Simulation summary

We ran PBE on YMgNi (Cmcm) and found that its unit cell volume is 257.6 Å³ and its number of atoms in the cell is 12. When RbK3I4 (Cmmm) is calculated with SevenNet-0 (machine-learned potential), the unit cell volume is 768.5 Å³ and the number of formula units Z is 2. When InSb3STe5 (Cm, #8) is calculated with r²SCAN+D3(BJ)-ATM, the unit cell volume (Z = 2) is 629.6 Å³ and the volume per atom is 31.48 Å³. We ran PBE on ordered CaZr0.5Hf0.5O3 (I4/m, #87) and found that its unit cell volume is 266.8 Å³ and its number of atoms in the cell is 20. When dibarium trisilicate (Ba2Si3O8) (P2_1/c, #14) is calculated with r²SCAN0, the unit cell volume (Z = 4) is 810.2 Å³. We ran OFR2 on lead tungsten oxide (Pb3WO6) (C2/m, #12) and found that its unit cell volume is 305.6 Å³ and its number of formula units Z is 2. We ran r²SCAN+rVV10 on manganese phosphorus trisulfide (MnPS3) (C2/m, #12) (remark: not the ground state) and found that its unit cell volume (20 atoms) is 411.4 Å³. When the Sc-Ta-Au-Ag compound Sc2Ta2AuAg (Cm, #8) is calculated with SevenNet-0 (machine-learned potential), the unit cell volume (12 atoms) is 236.6 Å³ and the volume per atom is 19.72 Å³.